First-principles data

Task: estimate the the study of adsorption in HSE06+D4 (starting from r2SCAN+rVV10's structures) result for a Ta₂AgTe₄(10-1) slab (Pm) (remark: on one of two sides that nearly tie).
Answer: CO adsorption energy (HSE06+D4) -1.40 eV

Task: estimate the the study of adsorption in HSE06+D4 (starting from r2SCAN's structures) result for a GaNaTe₂(110) slab (I4/mcm).
Answer: CO adsorption energy (HSE06+D4) -0.34 eV

Q: What does the study of adsorption in HSE06+D4 (starting from r2SCAN's structures) give for an ordered ZnSe₀.₇₅S₀.₂₅(102) slab (I-42m) (slab: large)?
A: The CO adsorption energy (HSE06+D4) is -0.41 eV.

Q: What does the study of adsorption in HSE06+D4 (starting from r2SCAN's structures) give for the (110) surface of chalcopyrite CdSiAs2 (I-42d)?
A: The CO adsorption energy (HSE06+D4) is -0.44 eV.